compound  space group  functional  result
HgSe  Pnma, #62  r2SCAN+rVV10  conventional cell volume 215.8 Å³; number of formula units Z 4; volume per atom 26.98 Å³
Na9NTe3  Pm-3m, #221  PBEsol  conventional cell volume 330.2 Å³; number of atoms in the cell 13
MnTlCsCl4  P4/nmm, #129  r2SCAN+U  conventional cell volume 425.0 Å³; number of atoms in the cell 14
UTlCsBr6  P-31c, #163  r2SCAN+U  conventional cell volume 831.8 Å³; number of formula units Z 2
IrSr2Ge2  C2/m, #12  r2SCAN  conventional cell volume 498.4 Å³; number of formula units Z 4; volume per atom 24.92 Å³
Ni2RhZnC  P4/mmm  r2SCAN  conventional cell volume 56.15 Å³; number of atoms in the cell 5
hydrophilite (CaCl2)  -  r2SCAN  conventional cell volume (6 atoms) 168.5 Å³; volume per atom 28.08 Å³
InGaN2  P3m1  MACE-MPA-0 (machine-learned potential)  conventional cell volume 55.32 Å³; number of formula units Z 1; volume per atom 13.83 Å³
half-Heusler MgPdSb  F-43m  r2SCAN+rVV10  conventional cell volume (12 atoms) 246.7 Å³
Al3PtTi2  P3m1, #156  PET-OMat-S (machine-learned potential)  conventional cell volume 98.57 Å³; number of formula units Z 1; volume per atom 16.43 Å³
SnSeS  Pc  SevenNet-l3i5+D3(BJ) (machine-learned potential)  conventional cell volume 333.2 Å³; number of formula units Z 4
Al4Se3S  P3m1, #156  PBE+D3(BJ)  conventional cell volume 189.9 Å³; number of atoms in the cell 8